crystal; symmetry; system; functional; remark; result
TlSr2ScO5; Ima2; -; r2SCAN shifted to the HSE06 gap; -; "RI at 589 nm (along a) 2.22; refractive index n_b at 589 nm 2.06; RI at 589 nm (along c) 2.05"
kermesite (Sb2OS2); P-1; O vacancy, Wyckoff position 2i (0.07, 0.91, 0.07), at the chemical potential limit that most favours the defect; r2SCAN+rVV10 with HSE06 band edges; further charges may be stable; formation energy with the Fermi level at midgap 0.09 eV
Au3AgNi2Cr2; Fmmm; -; PBEsol+DMFT; -; "highest long-lived on-site d-electron moment in the paramagnetic (PM) phase 4.341 μ_B; maximum instantaneous local moment of a d shell 4.424 μ_B"
Fe8MoTi3; R3m; (10-17) facet; r²SCAN; -; surface energy γ 2.6 J/m2
Rh3ScLa2Ge4; P-4m2; -; r²SCAN; -; product of resistivity and electron mean free path along the least favourable axis 43.3 ×10⁻¹⁶ Ω m²
V2TaP6; C2/m; -; r²SCAN; -; "mass density 5.99 g/cm3; formation energy with respect to competing phases 26 meV/atom; atomisation energy per atom 4.84 eV/atom; electronic DOS g(E_F) 0.08 per eV per atom"
Nb10Si6C; P-31m; -; r²SCAN; -; "mean linear thermal expansivity at 1000 K 7.2 ppm/°C; mean linear thermal expansivity at 1300 K 7.3 ppm/°C"
(H3O)2MgZr2(SO4)6·2H2O; P1; -; r2SCAN+rVV10 shifted to the HSE06 gap; -; "n(589 nm) at 41° from the a axis 1.61; n(589 nm) at 49° from the a axis 1.64; index of refraction at 39° to the b-axis for a wavelength of 589 nm 1.65"
ZnAu4La2Ge3; P-4m2; -; r²SCAN; -; "η_Q(La) 0.99; magnitude of the La quadrupole coupling constant 22.8 MHz; max. NQR freq. (La) 4.37 MHz; Zn-site V_zz -2.68 ×10²¹ V/m²; η_Q(Zn) 0.00"
Ca2Sr7Ba3; Cmmm; -; r²SCAN; -; "free-carrier plasma frequency 1.25 eV; Fermi-surface rms average of v_F 2.02 ×10⁵ m/s; λ × ρ_0 74.4 ×10⁻¹⁶ Ω m²; min. plasma freq. 0.53 eV; ω_p,max 1.60 eV; electrical resistivity times electron mean free path (ρ·λ) for transport along the best axis 50.4 ×10⁻¹⁶ Ω m²"
SnPtDy; P-62m; -; r²SCAN; -; "modulus of rigidity (G) 60.1 GPa; modulus of elasticity 155 GPa; Poisson's ratio 0.29; mass density 12.3 g/cm3; bulk modulus (K) 121 GPa; Ranganathan–Ostoja-Starzewski anisotropy index 0.15"
Cu3BiS4; Pmn21; -; r²SCAN; -; "averaged Bi self-IFC 121 N/m; averaged Cu self-IFC 83 N/m; averaged S self-IFC 114 N/m"